Calculated properties

Q: What does SCAN give for L10 PtMn (remark: doubtful: the run may have ended in a false, metastable or unconverged electronic or spin state)?
A: The unit cell volume is 28.66 Å³ and the number of formula units Z is 1.